DFT results

- cubic Cl1 Cu6 Dy1 O8 (Fm-3m): r2SCAN (remark: 4f levels left out) μ_net without 4f moments 2 μB per formula unit, non-4f contribution to the magnetisation 0.12 T, degree of spin polarisation at the Fermi energy in per cent (4f moments omitted) 97